First-principles data

compound; symmetry; method; remark; result
Co5Ti4Mg; P4/mmm; SevenNet-0 (machine-learned potential); -; "unit cell volume 136.5 Å³; number of atoms in the cell 10"
BiSb; P2/m; r²SCAN+rVV10; -; unit cell volume (Z = 2) 133.8 Å³
InScAg2S4; I-4; PET-MAD-S 1.6 (machine-learned potential); -; unit cell volume (16 atoms) 390.4 Å³
BTaO4; I41/amd; r2SCAN; -; "unit cell volume 212.3 Å³; number of atoms in the cell 24"
ScPd2Te3; P-3m1; PBEsol; -; "unit cell volume 277.6 Å³; number of formula units Z 2"
Cr2PbSeO8; Cmmm; r²SCAN+U; -; unit cell volume (Z = 2) 255.6 Å³
NbWO4; Cmmm; PBEsol; -; "unit cell volume 135.3 Å³; number of atoms in the cell 12; volume per atom 11.27 Å³"
Rh2NiCr; P4/mmm; r2SCAN; -; "unit cell volume (4 atoms) 51.44 Å³; volume per atom 12.86 Å³"
AlInSc3N5; Cm; PBEsol; -; "unit cell volume 219.2 Å³; number of formula units Z 2; volume per atom 10.96 Å³"
Ca2NBr; R3m; r2SCAN; -; "unit cell volume (hexagonal axes, 12 atoms) 247.0 Å³; volume per atom 20.58 Å³"
Hg3Nb3Ta12N7; C2/m; r2SCAN; -; "unit cell volume 1455 Å³; number of atoms in the cell 100"
AgCo2Ti2; Immm; EAM (force field); doubtful: it relaxed to a cell whose proportions differ from the given one's by over 8%; "unit cell volume 156.3 Å³; number of formula units Z 2"